We ran r2SCAN+rVV10 on TaNi2TeSe (space group Pnma, #62) and found that its N(E_F) including spin-orbit coupling is 0.53 per eV per atom.
We ran r2SCAN+rVV10 on HgScTc2O8 (space group P-3m1, #164) and found that its distance between the nearest technetium and oxygen atoms is 1.69 Å, its distance between the nearest scandium and oxygen atoms is 2.08 Å and its distance between the nearest mercury and oxygen atoms is 3.10 Å.
We ran EV93 on Al5P2As3 (space group I-4m2, #119) and found that its calculated lowest direct band-gap energy E_dir is 1.986 eV.
We ran DFT (r2SCAN) on Ho2InGe2 (space group P4/mbm) and found that its formation energy per atom is -0.80 eV atom⁻¹.